Calculated properties

trigonal Fr4K2ICl5 in P-3m1, No. 164, at 4 GPa / hybrid DFT (HSE06) / average volume per atom: 35.8 Å^3/atom
trigonal Sn9Si7 in P3m1, No. 156 / SevenNet-l3i5 (machine-learned potential) / average volume per atom: 28.7 Å^3/atom